thorium carbide ThC (R-3m) by DFT-r2SCAN -> formation energy -0.4 eV/atom; vs lab value: ThC (Fm-3m): formation enthalpy -125.6 kJ/mol, or -0.6509 eV/atom (298 K)